Computed values

Formula, Symmetry, System, Theory, Remark, Result, lab value
hexagonal Al3PdSi2Zr3, "P-62m, hexagonal", -, r2SCAN meta-GGA, -, formation energy from the elements -0.8 eV per atom, -
calcite-type AlBO3, -, -, HSE06 hybrid DFT, -, computed E_g 7.9 eV, -
tetragonal CuGeInSe4, "I-4, tetragonal", indium-on-germanium antisite, r2SCAN+rVV10 with HSE06 band edges, -, charge-state transition level (0/-) referenced to the VBM 0.07 eV; charge-state transition level (0/-) under the CBM 1.67 eV, -
cubic F3In, "Pm-3m, cubic", -, r2SCAN meta-GGA, -, energy above the convex hull 18 meV atom⁻¹; E_coh 4.05 eV per atom; density ρ 4.03 g cm⁻³, "F3In (R-3c): cohesive energy 4.31 eV per atom (heats of formation); F3In (hexagonal, R-3c): density 4.39 g/cm³ (298 K)"
rhombohedral In3Li3Rh2, "R3m, rhombohedral", -, r2SCAN meta-GGA, -, density ρ 7.28 g cm⁻³; signed distance to the hull of all other phases (positive above) -16 meV atom⁻¹; E_coh 3.32 eV per atom; D(E_F) 0.40 per eV per atom, -
monoclinic Cu2GePbS2Se2, "C2, monoclinic", -, HSE06 hybrid DFT, -, computed E_g (direct) 2.269 eV, -
triclinic CuO3Ti, "P-1, triclinic", -, r2SCAN and HSE06, -, "wavenumber ν̃ of the most intense IR line 612 1/cm; highest infrared intensity among the vibrational modes 1031 km/mol; total infrared absorption intensity 6311 km/mol; ω_LO,max 852 1/cm", -
trigonal Mo2S8TaW, "P3m1, trigonal", +0.5% biaxial strain in the (0001) plane, HSE06+D3(BJ), -, mean density of states in a window of roughly ±0.4 eV centred on E_F 0.148 states/eV per atom; total energy per atom referenced to zero strain 0.861 meV atom⁻¹; average in-plane stress (tensile positive) 1.618 GPa, -
monoclinic Ge8SiSn5, "Cm, monoclinic", "bismuth-on-tin substitution (site 2 of 5), 1 in 15", HSE06 hybrid DFT, doubtful, substitution energy E_sub 0.9 eV, -
rhombohedral GdRbS2, "R-3m, rhombohedral", temperature: 300, "Boltzmann equation in PET-OMat, on a structure that the potential relaxed and DFT didn't", -, "average lattice thermal conductivity at 300 K from the Boltzmann transport equation with a machine-learned potential 3.12 W m-1 K-1; lattice contribution to the thermal conductivity at 300 K, maximum over all directions (Boltzmann transport, machine-learnt potential) 3.69 W m-1 K-1; κ_L along the lowest-κ direction at 300 K (MLIP, BTE) 1.96 W m-1 K-1; highest-to-lowest directional ratio of lattice thermal conductivity κ_l at 300 K obtained by solving the BTE with a machine learning potential (MLP) 1.89; Tr(κ_L)/3 of the isotope-pure crystal at 300 K from the phonon Boltzmann equation with an ML interatomic potential 3.15 W m-1 K-1; mean frequency-normalised phonon linewidth at 300 K from MLIP-based Boltzmann transport 2.28 %", -
Hf-Ti-Zr-O glass (cation ratio Hf:Ti:Zr = 51:35:14), -, -, r2SCAN+rVV10, a learned potential made the glass; this method failed its lab check; its conductivities tend to be low, "thermal conductivity (Allen-Feldman, 100 K) 0.409 W m-1 K-1; thermal conductivity (Allen-Feldman, 150 K) 0.587 W m-1 K-1; thermal conductivity (Allen-Feldman, 200 K) 0.724 W m-1 K-1; thermal conductivity (Allen-Feldman, 250 K) 0.825 W m-1 K-1; thermal conductivity (Allen-Feldman, 400 K) 0.991 W m-1 K-1; thermal conductivity (Allen-Feldman, 500 K) 1.04 W m-1 K-1", -
tetragonal Al5Ni2Zr, "I4/mmm, tetragonal", -, PBEsol+DMFT, -, largest local d moment surviving at long times in the paramagnet 0.028 Bohr magnetons; largest equal-time local magnetic moment of any d shell 0.924 Bohr magnetons; mass enhancement m*/m 1.074, -